DFT results

DFT-r2SCAN predicts that Ag₅Hf (P4/mmm, tetragonal) (under biaxial strain of -1% in the (001) plane) has a strain normal to the (001) plane of 1.337 %.
DFT-r2SCAN predicts that Al₂Ir₂MnPdTi₂ (P-4m2, tetragonal) (under biaxial strain of +0.8% in the (001) plane) has a strain normal to the (001) plane of -0.998 %.
DFT-r2SCAN gives scheelite-type GeO₄Zr (under biaxial strain of +1.5% in the (001) plane) a strain normal to the (001) plane of -1.264 %.